Sc4PN3 (Pm-3m) / HISS (remark: doubtful: the cell and its end members may not have kept one structure) / mixing energy relative to ScN and ScP in the Fm3̄m structure 414.8 meV per atom